Computed values

compound & symmetry & case & method & result \\
\hline
LaO$_{4}$Sr$_{3}$ & C2/m & - & MACE-MPA-0 (machine-learned potential) & mean atomic volume 18 Å3/atom \\
NNiO$_{5}$P & Pmn2$_{1}$ & - & r²SCAN+U+rVV10 & c-axis electron effective mass 4.3 mₑ \\
c-indium oxide & - & O$_\text{i}$–Ti$_\text{In}$ center & hybrid DFT (HSE06) & E$_{b}$ (Fermi level at the host's own trapped hole's level, energy cost of separating the pair) -0.30 eV; E$_{b}$ (Fermi energy at mid-gap, energy cost of separating the pair) 0.76 eV; E$_{b}$ (Fermi energy at the conduction band edge, energy cost of separating the pair) 1.32 eV; E$_{b}$ (neutral pair from neutral constituents, energy cost of separating the pair) 0.78 eV \\
C$_{5}$Y$_{8}$ & C2/m & - & DFT (r2SCAN) & ΔH$_{f}$ -0.4 eV atom⁻¹ \\